First-principles data

| Formula | Symmetry | System | Method | Remark | Magnetic moment [μB per atom] |
|---|---|---|---|---|---|
| UGd$_{3}$O$_{4}$Br$_{4}$ | Amm2, no. 38 | - | r²SCAN+rVV10 | - | 0.00 |
| RaSiO$_{3}$ | P-1, no. 2 | - | DFT (r2SCAN) | - | 0.00 |
| Mn$_{13}$Ge$_{2}$ | P-1, no. 2 | - | DFT (r2SCAN) | - | 0.00 |
| Al$_{2}$ZnY$_{2}$ | Immm, no. 71 | - | DFT (r2SCAN) | - | 0.20 |
| Rh$_{4}$FeY$_{2}$B$_{4}$ | Fmmm, no. 69 | - | DFT (r2SCAN) | - | 0.00 |
| SrGa2Te4 | Cccm | - | r²SCAN+rVV10 | - | 0.00 |
| InZnCe | P6$_{3}$/mmc, no. 194 | - | DFT (r2SCAN) | - | 0.00 |
| NiCo$_{2}$Fe$_{3}$ | P-3m1, no. 164 | - | revTPSS | - | 2.13 |
| Ni8SiSe15 | Cm | - | DFT (r2SCAN) | - | 0.00 |
| Pt$_{2}$FeTi | I4/mmm, no. 139 | (100) face, 3.8 Å thick | DFT (r2SCAN) | doubtful | 0.62 |
| TiPoO$_{4}$ | Pnc2, no. 30 | - | r²SCANh | - | 0.00 |
| FeCePb$_{2}$O$_{6}$ | R3, no. 146 | - | r²SCAN+U | - | 0.00 |
| Au$_{2}$BaO$_{2}$ | I4$_{1}$/amd, no. 141 | - | DFT (r2SCAN) | - | 0.00 |
| Sr4GdBiO8 | P2/m | - | DFT (r2SCAN) | - | 0.00 |
| Br6Na3Sc | P21/c | - | hybrid DFT (HSE06) | - | 0.00 |
| AlPt$_{4}$Ni | Cmmm, no. 65 | - | DFT (r2SCAN) | - | 0.22 |